Calculated properties

## Zr3TaSn2 (P-3m1)
PET-OMAD-S (machine-learned potential) results
unit cell volume: 123.6 Å³
number of formula units Z: 1

## monoclinic ScCuF₅ (C2/c, monoclinic)
r2SCAN results
cell volume (Z = 4): 359.2 Å³